YB₆ (110)/CdSiAs₂ (101)
functional: r²SCAN+rVV10
d_min (film–substrate): 2.01 angstrom
interface dipole: 0.87 eV

Pbcn W2C(010) on P63/mmc BaAgP(0001)
functional: r²SCAN+rVV10
d_min (film–substrate): 3.01 angstrom
interface dipole: 3.01 eV